crystal  space group  functional  result
spinel cadmium orthostannate  -  MACE-MPA-0 (machine-learned potential)  unit cell volume (Z = 8) 806.5 Å³
Rh3Al  I4/mmm  PET-OMAD-S (machine-learned potential)  unit cell volume 107.4 Å³; number of atoms in the cell 8
tetragonal O$_4$SnTi  No. 119  DFT (PBEsol)  volume of the conventional unit cell 151.8 Å³; number of atoms in the cell 12
orthorhombic CoNbNi  No. 63  DFT-LDA  unit-cell volume 148.1 Å³; number of formula units Z 4
trigonal sulphur  No. 152  DFT-LDA  conventional cell volume (3 atoms) 62.53 Å³; volume per atom 20.84 Å³
monoclinic As$_8$NbTaW$_2$  No. 8  PET-OMAD-S (machine-learned potential)  volume of the unit cell 413.4 Å³; number of formula units Z 2; volume per atom 17.23 Å³
half-Heusler AuHoSn  -  r2SCAN meta-GGA  unit cell volume 295.1 Å³; number of atoms in the cell 12; volume per atom 24.59 Å³
hexagonal B$_2$Ba$_5$O$_6$P$_2$Sr  No. 187  DFT (PBEsol)  unit cell volume 335.2 Å³; number of formula units Z 1
cubic Ga$_3$Ge$_4$InPt$_4$  No. 215  MACE-MPA-0 (machine-learned potential)  cell volume (12 atoms) 225.5 Å³
monoclinic IMgSSbSe  No. 12  DFT (PBEsol)  unit cell volume (Z = 4) 508.5 Å³
MnFe3  P-6m2  DFT (PBEsol)  conventional cell volume (4 atoms) 39.65 Å³; volume per atom 9.912 Å³
hexagonal Au$_3$Co$_2$Ti$_3$  No. 189  PET-OMAD-S (machine-learned potential)  unit cell volume (8 atoms) 116.4 Å³
LaRhO3  Pnma  HSE06 hybrid DFT  unit-cell volume (Z = 4) 247.2 Å³
RaSr2(O2)3  C2/m  r2SCAN meta-GGA  unit cell volume (18 atoms) 275.4 Å³; volume per atom 15.30 Å³
Pt2Mo-type Ni$_2$V  No. 71  DFT-LDA  conventional cell volume (6 atoms) 63.88 Å³; volume per atom 10.65 Å³
monoclinic AlCu$_3$In$_2$Rh$_6$  No. 12  PET-OMat-S (machine-learned potential)  unit cell volume (Z = 2) 347.8 Å³; volume per atom 14.49 Å³
Zn2SSe  R3m  DFT (PBE)  unit cell volume (hexagonal axes) 261.6 Å³; number of atoms in the cell 12
IrCu  Pm-3m  DFT (PBEsol)  volume of the conventional unit cell (2 atoms) 25.36 Å³
tetragonal Hf$_2$Re  No. 139  DFT (PBE)  volume of the conventional unit cell 116.3 Å³; number of atoms in the cell 6
cubic arsenic  No. 221  DFT-LDA  unit-cell volume 19.21 Å³; number of atoms in the cell 1; volume per atom 19.21 Å³
cubic HfSiV$_2$  No. 225  MACE-MPA-0 (machine-learned potential)  conventional cell volume 238.4 Å³; number of formula units Z 4
monoclinic Hf$_5$N$_4$Sc  No. 12  r2SCAN meta-GGA  unit-cell volume (Z = 2) 277.2 Å³
rhombohedral AsBiSe$_3$  No. 160  HSE06+D3  conventional cell volume (hexagonal axes) 364.2 Å³; number of formula units Z 3
hexagonal I$_2$MoP$_2$W  No. 187  PBE+D3(BJ)  volume of the conventional unit cell 116.7 Å³; number of formula units Z 1